Formula  Symmetry  System  Functional  Remark  Result
I4/mmm TaNi2(110) on Pm-3m ScPd3(110), fit 3  -  -  r2SCAN+rVV10  -  interfacial work of separation 3.95 J/m^2; minimum interfacial distance 2.40 Å; V$_{CPD}$ 0.353 eV
C8H10Br3Cu2NO2  P-1  -  r2SCAN meta-GGA  -  bandgap (r2SCAN, SOC not included) 0.23 eV
Na3AgO2  Ibam  holes  r2SCAN + spin-orbit coupling  -  S (600 K, doping 1e+18 cm⁻³) 635 uV/K; S (600 K, doping 1e+19 cm⁻³) 437 uV/K; S (600 K, doping 1e+20 cm⁻³) 249 uV/K; S (600 K, doping 1e+21 cm⁻³) 104 uV/K
Cs$_{2}$Li$_{2}$P$_{2}$Se$_{6}$  C2/m, No. 12  -  r2SCAN+rVV10 shifted to the HSE06 gap  -  computed absorption onset relative to the band gap 0.55 eV; E$_{onset}$ (direct absorption, α = 10/μm) 3.69 eV; direct absorption coefficient at 589 nm 0.00 per μm; maximum theoretical PV efficiency for a 0.5-micrometer-thick absorber (direct absorption only) 6.8 %
double perovskite Ba$_{2}$TbOsO$_{6}$  -  -  r2SCAN meta-GGA  -  splitting between the top valence band and the next same-spin band 0.33 eV
Pd$_{3}$S$_{4}$  Fd$\bar{3}$m, No. 227  neutral sulfur on the palladium site (6-fold site), S-rich limit, 56-atom supercell  rMS-RPBEl  doubtful: it includes the strain energy of another functional's geometry  E$_{form}$ 2.57 eV
Y$_{2}$SnAs  R$\bar{3}$m, No. 166  -  r2SCAN+rVV10  -  CIELAB lightness L* 69; a* value -3; CIELAB b* 0.00; colour coordinate C* (CIELAB) 3
Zr$_{3}$SnO$_{8}$  P$\bar{4}$m2, No. 115  -  HSE06 hybrid DFT  -  computed min. direct gap 5.39 eV; density ρ 5.11 g/cc; E$_{compound}$ − E$_{competing}$ phases 42 meV/atom
Cs$_{2}$RbRuO$_{4}$  C2, No. 5  -  r2SCAN meta-GGA  -  ⟨V$_{Bader}$⟩(Cs) 35.1 Å³; ⟨V$_{Bader}$⟩(Rb) 26.1 Å³; ⟨V$_{Bader}$⟩(Ru) 14.9 Å³; ⟨V$_{Bader}$⟩(O) 18.2 Å³
B3NO6  C2  -  r2SCAN meta-GGA  -  net magnetization 0.00 μB/atom
CoAuIn$_{3}$  P3m1, No. 156  external pressure of 9 GPa  GGA-PBEsol  -  V/N 17.9 Å³ per atom
Sn$_{2}$ZrPbO$_{6}$  P4mm, No. 99  external pressure of 2.5 GPa  DFT-LDA  -  CBM effective mass 0.37 m₀
MgTaRu$_{2}$  P4/mmm, No. 123  -  HSE06 hybrid DFT  -  Debye temperature from elastic constants 398.3 K
CaPtF$_{6}$(01$\bar{1}$2)/DyCl$_{3}$(021) junction  -  -  r2SCAN+rVV10 with HSE06 band edges  4f levels left out  valence band offset of CaPtF$_{6}$ with respect to DyCl$_{3}$ -1.26 eV; conduction band offset of CaPtF$_{6}$ with respect to DyCl$_{3}$ -1.40 eV
Nd-Ag-Au compound NdAg9Au17  Imm2, No. 44  -  r2SCAN meta-GGA  -  V/N 17.9 Å³ per atom
Rb$_{2}$Pm$_{2}$PaSe$_{6}$  C2/m, No. 12  -  r2SCAN+rVV10  -  μ$_{net}$ without 4f moments 1 μB per formula unit; non-4f contribution to the magnetisation 0.031 T